Calculated properties

| Compound | Space group | Method | Result |
|---|---|---|---|
| tetragonal Rh4AuZnGa2 | P4/mmm | r²SCAN | distance to the convex hull 109 meV/atom; E_coh 4.47 eV atom⁻¹; N(E_F) 0.79 per eV per atom; bare Sommerfeld coefficient 14.80 mJ/(mol K²); crystal density 11.99 g cm⁻³; formation energy with SOC -0.435 eV atom⁻¹ |
| SrCuZrS3 | Cmcm | r²SCAN | distance to the convex hull 105 meV/atom; E_coh 5.01 eV atom⁻¹; N(E_F) 0.34 per eV per atom; bare Sommerfeld coefficient 4.80 mJ/(mol K²); crystal density 4.64 g cm⁻³ |
| cubic YScRuPt | F-43m | r²SCAN | distance to the convex hull 97 meV/atom; E_coh 5.90 eV atom⁻¹; N(E_F) 0.34 per eV per atom; bare Sommerfeld coefficient 3.24 mJ/(mol K²); crystal density 9.63 g cm⁻³; formation energy with SOC -0.854 eV atom⁻¹ |
| orthorhombic Hf3Fe4Ge2Si2 | Immm | r²SCAN | distance to the convex hull 24 meV/atom; E_coh 5.51 eV atom⁻¹; N(E_F) 0.49 per eV per atom; bare Sommerfeld coefficient 12.8 mJ/(mol K²); crystal density 9.82 g cm⁻³; formation energy with SOC -0.523 eV atom⁻¹ |
| Sc6C2O | C2/m | r²SCAN | distance to the convex hull 29 meV/atom; E_coh 5.81 eV atom⁻¹; N(E_F) 0.55 per eV per atom; bare Sommerfeld coefficient 11.61 mJ/(mol K²); crystal density 3.41 g cm⁻³ |
| hexagonal Ca10Pt7Si3 | P6_3/mcm | r²SCAN | distance to the convex hull 0.0 meV/atom; E_coh 4.73 eV atom⁻¹; N(E_F) 0.19 per eV per atom; bare Sommerfeld coefficient 9.0 mJ/(mol K²); crystal density 6.69 g cm⁻³; formation energy with SOC -0.969 eV atom⁻¹ |
| rhombohedral ordered Y2Se0.25S0.75 | R-3m | r2SCAN+rVV10 | distance to the convex hull 51 meV/atom; E_coh 5.34 eV atom⁻¹; N(E_F) 0.56 per eV per atom; bare Sommerfeld coefficient 3.96 mJ/(mol K²); crystal density 4.67 g cm⁻³ |
| TiTa3Nb2 | Cmmm | r²SCAN | distance to the convex hull 41 meV/atom; E_coh 6.87 eV atom⁻¹; N(E_F) 1.33 per eV per atom; bare Sommerfeld coefficient 18.78 mJ/(mol K²); crystal density 12 g cm⁻³; formation energy with SOC 0.032 eV atom⁻¹ |
| orthorhombic MgRu2Ge | Cmcm | r²SCAN | distance to the convex hull 111 meV/atom; E_coh 4.71 eV atom⁻¹; N(E_F) 0.49 per eV per atom; bare Sommerfeld coefficient 4.64 mJ/(mol K²); crystal density 8.41 g cm⁻³ |
| Ca8Al | I4/mmm | r²SCAN | distance to the convex hull 68 meV/atom; E_coh 2.26 eV atom⁻¹; N(E_F) 0.70 per eV per atom; bare Sommerfeld coefficient 14.85 mJ/(mol K²); crystal density 1.71 g cm⁻³ |
| monoclinic Y6Te3Se2S | C2/m | r2SCAN+rVV10 | distance to the convex hull 35 meV/atom; E_coh 5.36 eV atom⁻¹; N(E_F) 0.30 per eV per atom; bare Sommerfeld coefficient 8.5 mJ/(mol K²); crystal density 5.93 g cm⁻³; formation energy with SOC -1.853 eV atom⁻¹ |
| orthorhombic CrAlGe | F222 | r²SCAN | distance to the convex hull 152 meV/atom; E_coh 3.65 eV atom⁻¹; N(E_F) 0.38 per eV per atom; bare Sommerfeld coefficient 2.73 mJ/(mol K²); crystal density 5.79 g cm⁻³ |